Calculated properties

compound; symmetry; system; functional; remark; result
amorphous germanium-antimony-selenium (31 at.% Ge, 36 at.% Sb and 33 at.% Se); -; -; r2SCAN+rVV10; a learned potential made the glass; "harmonic cV at 100 K 0.199 J/g·K; harmonic cV at 150 K 0.232 J/g·K; harmonic cV at 200 K 0.247 J/g·K; harmonic cV at 250 K 0.254 J/g·K; harmonic cV at 300 K 0.259 J/g·K; harmonic cV at 400 K 0.264 J/g·K"
zinc-blende GaAs; F-43m; Ga on As's site next to O on As's site; HSE06; shallow levels aren't counted; "maximum stable defect charge q 1 e; minimum stable defect charge q -1 e"
tetragonal PrSF; P4/nmm; -; r2SCAN + SOC; -; "undoped electrical conductivity over relaxation time along the a axis at 900 K 0.00038 ×10¹⁸ per Ω m s; intrinsic c-axis conductivity per unit relaxation time (σc/τ) at T = 900 K 0.00012 ×10¹⁸ per Ω m s"
BiSeBr; P63mc; -; vdW-DF3-opt1; -; minimum optical phonon frequency ω_min at the Γ point (imaginary modes negative) 19.74 cm-1
ZnS; P63mc; -; r²SCAN; -; "powder d_eff 6.18 pm/V; maximum SHG coefficient d for parallel pump and harmonic polarizations 11.5 pm/V; Miller δ 0.071 pm/V"
orthorhombic ordered Mg0.25Zn0.75O; Pmn21; N_{O}, site 2a at 0 0.17 0.62, in the growth that favours it most; r2SCAN with HSE06 band edges; further charges may be stable; "ΔEf(q = 0) with the Fermi energy at the VBM 2.64 eV; ΔEf(q = -1) with the Fermi energy at the VBM 4.64 eV"
monoclinic Hf2ZrTiN4; P2/m; -; r²SCAN; -; "Ti quadrupolar coupling constant CQ (absolute value) 1.90 MHz; frequency of the uppermost Ti NQR line 0.395 MHz"
KTbP4O12; P21; -; r²SCAN; -; "per-atom electron population of the occupied O(2p) states 5.0; band center ε_2p − E_VBM of occupied O states -2.88 eV"
Ba3GaO5; I4/mcm; -; r²SCAN; -; first-step nickel uptake by weight of starting material 3.5 %
orthorhombic Al2Se2S; Imm2; -; r²SCAN; -; "powder d_eff 7.92 pm/V; maximum SHG coefficient d for parallel pump and harmonic polarizations 11.1 pm/V; Miller δ 0.116 pm/V"
tetragonal AgCu2TaSe4; P-42m; -; r2SCAN and r2SCAN+rVV10; -; "highest linear electro-optical (Pockels) coefficient 0.46 pm/V; largest EO figure of merit n³r 7.14 pm/V; maximum electro-optic figure of merit n³r/ε (ε along the field) 1.10 pm/V"
La3AcO4Cl4; Pmm2; -; HSE06; -; calculated VBM–CBM gap 5.7 eV
TaS3; C2/m; at 600 K; r2SCAN+rVV10; -; "50% quantile of the κL-weighted phonon frequency distribution for a 100 nm grain size 69 cm-1; 90% quantile of the κL-weighted phonon frequency distribution for a 100 nm grain size 247 cm-1"
trigonal ZnGe4Te5; P3m1; -; HSEsol; -; calculated VBM–CBM gap 1.0 eV
tetragonal Mg2Si; P4/nmm; -; vdW-DF2; -; density of electronic states g(E) within roughly 0.2 eV on either side of the Fermi level 0.299 states/eV per atom
La3Ni6Zn5; Immm; -; r²SCAN; -; "volume-normalised absorption cross-section of a small spherical particle in water over 400–700 nm 16 μm²/μm³; volume-normalised absorption cross-section of a small spherical particle in water over 700–1350 nm 5.2 μm²/μm³"